ZrTiAl2 [P4/mmm] was studied in r2SCAN, where its hull distance equals 58 meV atom⁻¹, its cohesive energy per atom equals 4.83 eV/atom, its D(E$_{F}$) equals 0.78 per eV per atom, its Sommerfeld parameter γ from the bare DOS at E$_{F}$ equals 7.36 mJ/(mol K²) and its crystal density equals 4.54 g cm⁻³. Within r2SCAN, La8Ir4Ag [C2/m] is found to have a hull distance of 25 meV atom⁻¹, a cohesive energy per atom of 5.47 eV/atom, a D(E$_{F}$) of 0.73 per eV per atom, a Sommerfeld parameter γ from the bare DOS at E$_{F}$ of 22.4 mJ/(mol K²), a crystal density of 8.15 g cm⁻³ and a formation energy per atom including spin-orbit coupling of -0.620 eV/atom. Within r2SCAN, Hf3Cu [Pm-3n] is found to have a hull distance of 193 meV atom⁻¹, a cohesive energy per atom of 5.67 eV/atom, a D(E$_{F}$) of 1.02 per eV per atom, a Sommerfeld parameter γ from the bare DOS at E$_{F}$ of 9.60 mJ/(mol K²), a crystal density of 12.89 g cm⁻³ and a formation energy per atom including spin-orbit coupling of 0.080 eV/atom. Pd$_{2}$PtZn$_{8}$ [C2/m] was studied in r2SCAN, where its hull distance equals 57 meV atom⁻¹, its cohesive energy per atom equals 2.69 eV/atom, its D(E$_{F}$) equals 0.26 per eV per atom, its Sommerfeld parameter γ from the bare DOS at E$_{F}$ equals 6.7 mJ/(mol K²), its crystal density equals 9.99 g cm⁻³ and its formation energy per atom including spin-orbit coupling equals -0.355 eV/atom. Within r2SCAN, YAg5Zn2 [Immm] is found to have a hull distance of 81 meV atom⁻¹, a cohesive energy per atom of 2.79 eV/atom, a D(E$_{F}$) of 0.36 per eV per atom, a Sommerfeld parameter γ from the bare DOS at E$_{F}$ of 6.88 mJ/(mol K²) and a crystal density of 8.42 g cm⁻³. Ba2Pt6CuSi [R-3m] was studied in r2SCAN, where its hull distance equals 81 meV atom⁻¹, its cohesive energy per atom equals 5.37 eV/atom, its D(E$_{F}$) equals 0.35 per eV per atom, its Sommerfeld parameter γ from the bare DOS at E$_{F}$ equals 8.2 mJ/(mol K²), its crystal density equals 12.27 g cm⁻³ and its formation energy per atom including spin-orbit coupling equals -0.652 eV/atom. V$_{6}$AlP [Pm$\bar{3}$] was studied in r2SCAN, where its hull distance equals 74 meV atom⁻¹, its cohesive energy per atom equals 4.81 eV/atom, its D(E$_{F}$) equals 1.11 per eV per atom, its Sommerfeld parameter γ from the bare DOS at E$_{F}$ equals 21.04 mJ/(mol K²) and its crystal density equals 5.84 g cm⁻³. Within r2SCAN, PdCu$_{4}$Au$_{3}$ [Pmma] is found to have a hull distance of 11 meV atom⁻¹, a cohesive energy per atom of 3.83 eV/atom, a D(E$_{F}$) of 0.27 per eV per atom, a Sommerfeld parameter γ from the bare DOS at E$_{F}$ of 5.20 mJ/(mol K²), a crystal density of 13.93 g cm⁻³ and a formation energy per atom including spin-orbit coupling of -0.102 eV/atom. La$_{2}$RhAu$_{2}$ [C2/m] was studied in r2SCAN, where its hull distance equals 4 meV atom⁻¹, its cohesive energy per atom equals 4.88 eV/atom, its D(E$_{F}$) equals 0.61 per eV per atom, its Sommerfeld parameter γ from the bare DOS at E$_{F}$ equals 7.20 mJ/(mol K²), its crystal density equals 10.33 g cm⁻³ and its formation energy per atom including spin-orbit coupling equals -0.861 eV/atom. Within r2SCAN+U, CeV$_{2}$F$_{8}$ [C2/m] is found to have a hull distance of 119 meV atom⁻¹, a D(E$_{F}$) of 0.36 per eV per atom, a Sommerfeld parameter γ from the bare DOS at E$_{F}$ of 9.3 mJ/(mol K²) and a crystal density of 4.40 g cm⁻³. Cu$_{7}$GaAl$_{4}$ [P$\bar{1}$] was studied in r2SCAN, where its hull distance equals 38 meV atom⁻¹, its cohesive energy per atom equals 3.88 eV/atom, its D(E$_{F}$) equals 0.19 per eV per atom, its Sommerfeld parameter γ from the bare DOS at E$_{F}$ equals 5.4 mJ/(mol K²) and its crystal density equals 6.78 g cm⁻³. Rh$_{5}$CuZn$_{6}$ [Immm] was studied in r2SCAN, where its hull distance equals 0.0 meV atom⁻¹, its cohesive energy per atom equals 3.75 eV/atom, its D(E$_{F}$) equals 0.39 per eV per atom, its Sommerfeld parameter γ from the bare DOS at E$_{F}$ equals 10.9 mJ/(mol K²) and its crystal density equals 10.19 g cm⁻³. Within r2SCAN, Ca3MgCu [P21/m] is found to have a hull distance of 63 meV atom⁻¹, a cohesive energy per atom of 2.40 eV/atom, a D(E$_{F}$) of 0.79 per eV per atom, a Sommerfeld parameter γ from the bare DOS at E$_{F}$ of 9.30 mJ/(mol K²) and a crystal density of 2.21 g cm⁻³. Within r2SCAN, La$_{2}$Pd$_{3}$AuSn$_{2}$ [P3m1] is found to have a hull distance of 44 meV atom⁻¹, a cohesive energy per atom of 4.60 eV/atom, a D(E$_{F}$) of 0.56 per eV per atom, a Sommerfeld parameter γ from the bare DOS at E$_{F}$ of 10.48 mJ/(mol K²), a crystal density of 9.47 g cm⁻³ and a formation energy per atom including spin-orbit coupling of -0.841 eV/atom. CaNi [Pnma] was studied in r2SCAN, where its hull distance equals 44 meV atom⁻¹, its cohesive energy per atom equals 3.44 eV/atom, its D(E$_{F}$) equals 0.38 per eV per atom, its Sommerfeld parameter γ from the bare DOS at E$_{F}$ equals 1.78 mJ/(mol K²) and its crystal density equals 3.75 g cm⁻³. Within r2SCAN, Ta$_{2}$PtC [R$\bar{3}$m] is found to have a hull distance of 102 meV atom⁻¹, a cohesive energy per atom of 7.95 eV/atom, a D(E$_{F}$) of 0.61 per eV per atom, a Sommerfeld parameter γ from the bare DOS at E$_{F}$ of 5.80 mJ/(mol K²), a crystal density of 16.67 g cm⁻³ and a formation energy per atom including spin-orbit coupling of -0.650 eV/atom.